AgBa$_2$Sb$_3$ [Fmmm]; r2SCAN+rVV10; energy above hull: 94 meV/atom; cohesive energy: 3.49 eV/atom; states at Fermi level: 0.30 per eV per atom; unenhanced Sommerfeld coefficient: 4.20 mJ/(mol K²); density: 6.07 g/cm³; formation energy with spin-orbit coupling: -0.822 eV/atom